First-principles data

We ran DFT-r2SCAN on BaBOF3 in P21/c and found that its isochoric molar heat capacity at 50 K is 25.8 J/(mol K), its isochoric molar heat capacity at 100 K is 55.8 J/(mol K), its isochoric molar heat capacity at 200 K is 88.8 J/(mol K), its isochoric molar heat capacity at 298 K is 107.4 J/(mol K), its isochoric molar heat capacity at 600 K is 133.2 J/(mol K) and its isochoric molar heat capacity at 1000 K is 142.8 J/(mol K).

We ran DFT-r2SCAN on SrCaAg2As2 in P-3m1 and found that its isochoric molar heat capacity at 50 K is 68.4 J/(mol K), its isochoric molar heat capacity at 100 K is 115.8 J/(mol K), its isochoric molar heat capacity at 200 K is 139.2 J/(mol K), its isochoric molar heat capacity at 298 K is 144.6 J/(mol K), its isochoric molar heat capacity at 600 K is 148.2 J/(mol K) and its isochoric molar heat capacity at 1000 K is 149.4 J/(mol K).